First-principles data

DFT (PBEsol) predicts that ordered Al₀.₂Ga₀.₈As (R3m, rhombohedral) (remark: without LO-TO splitting) has a highest optical phonon frequency at Γ of 368 1/cm.
DFT (r2SCAN) gives CaPd₅Ge₂(1 0 0) surface (I4/mmm, tetragonal) (remark: on (100), with the saddle 0.57 eV below the gas) an activation barrier Ea for dissociative adsorption of H₂S(g) calculated with the r2SCAN functional of 0.00 eV.